Calculated properties

| Crystal | Symmetry | Theory | C<sub>v</sub> (r2SCAN, harmonic, T = 298 K) [J/(mol K)] |
|---|---|---|---|
| tetragonal Ag<sub>2</sub>Zn<sub>2</sub>ThSiO<sub>4</sub>(AsO<sub>4</sub>)<sub>2</sub> | I4<sub>1</sub>/acd, #142 | r2SCAN, harmonic, at constant volume | 378 |